Task: estimate the r2SCAN result for Sc2MgSi2 (space group P4/mbm).
Answer: unit cell volume (10 atoms) 186.3 Å³

Q: What does rev-vdW-DF2 give for Cd4SSe3 (space group R-3m)?
A: The unit cell volume (hexagonal axes) is 546.1 Å³, the number of formula units Z is 3 and the volume per atom is 22.76 Å³.

Task: estimate the SevenNet-0 (machine-learned potential) result for Ge2SnSSe2 (space group I4mm).
Answer: unit cell volume (12 atoms) 299.6 Å³

Q: What does PET-OMat-S (machine-learned potential) give for RhCo2 (space group C2/m)?
A: The unit cell volume is 144.8 Å³ and the number of atoms in the cell is 12.

Task: estimate the PET-OMat-S (machine-learned potential) result for MgHfZrIn (space group Pmmm).
Answer: unit cell volume 86.62 Å³ and number of formula units Z 1

Task: estimate the LDA result for ScGaN2 (space group P3m1).
Answer: unit cell volume 50.03 Å³, number of atoms in the cell 4 and volume per atom 12.51 Å³

Task: estimate the r2SCAN result for LaLuTi2O6 (space group I-42m).
Answer: unit cell volume (Z = 2) 233.2 Å³

Task: estimate the rev-vdW-DF2 result for InAl5N6 (space group P3m1).
Answer: unit cell volume 137.4 Å³, number of atoms in the cell 12 and volume per atom 11.45 Å³

Task: estimate the r2SCAN result for LiMnB4 (space group Immm).
Answer: unit cell volume 95.28 Å³ and number of formula units Z 2

Q: What does r2SCAN give for Zn18NbW17N36 (space group P-6m2)?
A: The unit cell volume (Z = 1) is 709.9 Å³.

Q: What does r2SCAN give for SrIrFeGe2 (space group F222)?
A: The unit cell volume (Z = 4) is 377.2 Å³.

Q: What does PBEsol give for Sr2InBiO2Te3 (space group Cm)?
A: The unit cell volume (18 atoms) is 484.7 Å³ and the volume per atom is 26.93 Å³.

Q: What does BEEF-vdW give for YbCuGe (space group P63/mmc)?
A: The unit cell volume (6 atoms) is 120.2 Å³.

Q: What does MACE-MPA-0 (machine-learned potential) give for Cd2HgF6 (space group P-3m1)?
A: The unit cell volume (Z = 1) is 128.8 Å³.

Task: estimate the SevenNet-l3i5 (machine-learned potential) result for Ta3Nb3C2N (space group P3).
Answer: unit cell volume 126.5 Å³ and number of atoms in the cell 9

Task: estimate the PBEsol result for InAlSTe (space group Pm).
Answer: unit cell volume (8 atoms) 204.1 Å³ and volume per atom 25.52 Å³